{"formula": "In5GaN6", "sg": "P31m", "xc": "r²SCAN+D3(BJ)-ATM", "cell volume (12 atoms) [Å³]": 176.4}
{"formula": "AgAu2Sn", "sg": "F-43m, no. 216", "xc": "DFT-r2SCAN", "conventional cell volume (16 atoms) [Å³]": 305.9}
{"formula": "ZnAu2Sn", "sg": "Fm-3m, no. 225", "xc": "DFT-PBEsol", "cell volume (Z = 4) [Å³]": 295.2, "volume per atom [Å³]": 18.45}
{"formula": "Hf3TiO8", "sg": "P-43m, no. 215", "xc": "PET-OMAD-S (machine-learned potential)", "volume of the unit cell [Å³]": 126.4, "number of atoms in the cell": 12}
{"formula": "infinite-layer SrCuO2", "xc": "optB88-vdW", "volume of the unit cell [Å³]": 53.69, "number of atoms in the cell": 4, "volume per atom [Å³]": 13.42}
{"formula": "MgCu3B", "sg": "P6_3/mmc, no. 194", "xc": "optB86b-vdW", "unit cell volume (Z = 2) [Å³]": 120.1, "volume per atom [Å³]": 12.01}
{"formula": "W2AlRh", "sg": "Pmm2", "xc": "HSE12", "volume of the unit cell (4 atoms) [Å³]": 59.40}
{"formula": "orthorhombic silicon(IV) sulfide", "xc": "PBE+D3(BJ)", "unit-cell volume (12 atoms) [Å³]": 283.2}
{"formula": "Cd2Mn3O5", "sg": "I4/mmm, no. 139", "xc": "MACE-MPA-0 (machine-learned potential)", "unit cell volume [Å³]": 250.1, "number of atoms in the cell": 20}
{"formula": "copper aluminum selenide (CuAlSe2)", "sg": "R3m, no. 160", "xc": "DFT-r2SCAN", "conventional cell volume (hexagonal axes, Z = 3) [Å³]": 261.9}
{"formula": "nitratine (nitrate of soda)", "xc": "DFT-PBE", "volume of the unit cell (hexagonal axes) [Å³]": 395.7, "number of atoms in the cell": 30, "volume per atom [Å³]": 13.19}
{"formula": "La2Cr2CSi2", "sg": "I4/mmm", "xc": "r²SCAN+rVV10", "cell volume V (14 atoms) [Å³]": 257.2, "volume per atom [Å³]": 18.37}
{"formula": "Sb8Se3", "sg": "R-3m, no. 166", "xc": "rev-vdW-DF2", "unit cell volume (hexagonal axes, 33 atoms) [Å³]": 969.9}
{"formula": "MgRhIn2", "sg": "Fm-3m, no. 225", "xc": "r²SCAN+rVV10", "cell volume V (16 atoms) [Å³]": 287.5}
{"formula": "Ge2Sb2Se5", "sg": "P-3m1, no. 164", "xc": "rev-vdW-DF2", "unit-cell volume (Z = 1) [Å³]": 226.3}
{"formula": "face-centered cubic zirconium", "xc": "DFT-PBE", "conventional cell volume (4 atoms) [Å³]": 92.95}
{"formula": "In3Ga4P4As3", "sg": "R3m, no. 160", "xc": "DFT-PBEsol", "cell volume V (hexagonal axes) [Å³]": 984.4, "number of formula units Z": 3}
{"formula": "Sn2CGe", "sg": "R3m, no. 160", "xc": "SevenNet-0 (machine-learned potential)", "remark": "doubtful: it relaxed to a cell whose proportions differ from the given one's by over 8%", "unit cell volume (hexagonal axes, Z = 3) [Å³]": 258.6}
{"formula": "WIr", "sg": "Cmmm", "xc": "MACE-MPA-0 (machine-learned potential)", "conventional cell volume (Z = 4) [Å³]": 122.5}
{"formula": "Ti6TaVC4", "sg": "Cm, no. 8", "xc": "DFT-r2SCAN", "unit-cell volume [Å³]": 312.3, "number of formula units Z": 2}
{"formula": "Y2HfIr3", "sg": "P4/mmm, no. 123", "xc": "LAK", "unit-cell volume [Å³]": 118.2, "number of atoms in the cell": 6}
{"formula": "TiNbWAl", "sg": "P4mm, no. 99", "xc": "revTPSS", "unit cell volume (4 atoms) [Å³]": 65.00, "volume per atom [Å³]": 16.25}
{"formula": "CuAgGa2Se4", "sg": "P1", "xc": "PET-OMAD-S (machine-learned potential)", "unit cell volume (Z = 2) [Å³]": 369.7}
{"formula": "Fe2O3", "sg": "R-3c", "xc": "DFT-PBEsol", "cell volume (hexagonal axes) [Å³]": 253.9, "number of atoms in the cell": 30, "volume per atom [Å³]": 8.465}
{"formula": "Zn3N2", "sg": "Ia-3", "xc": "OFR2", "unit cell volume (Z = 16) [Å³]": 913.6}
{"formula": "AlSnN", "sg": "P3m1, no. 156", "xc": "r²SCAN+rVV10", "cell volume V [Å³]": 282.6, "number of formula units Z": 6}
{"formula": "FeAl2B6", "sg": "R-3m, no. 166", "xc": "MACE-MPA-0 (machine-learned potential)", "unit-cell volume (hexagonal axes, Z = 3) [Å³]": 220.4}
{"formula": "K3Ta4O12", "sg": "Im-3m, no. 229", "xc": "DFT-r2SCAN", "unit-cell volume (38 atoms) [Å³]": 502.7, "volume per atom [Å³]": 13.23}
{"formula": "Mg31VO32", "sg": "Pm-3m, no. 221", "xc": "r²SCAN0", "unit cell volume (64 atoms) [Å³]": 584.3}
{"formula": "beta-brass (CuZn)", "sg": "Pm-3m", "xc": "CHGNet 0.3.0 (machine-learned potential)", "unit cell volume [Å³]": 25.90, "number of atoms in the cell": 2}
{"formula": "silver lanthanum double tungstate (LaAgW2O8)", "sg": "I-4, no. 82", "xc": "DFT-PBEsol", "cell volume V [Å³]": 328.8, "number of formula units Z": 2, "volume per atom [Å³]": 13.70}
{"formula": "As8Te3", "sg": "R-3m", "xc": "rev-vdW-DF2", "unit-cell volume (hexagonal axes, Z = 3) [Å³]": 806.4, "volume per atom [Å³]": 24.44}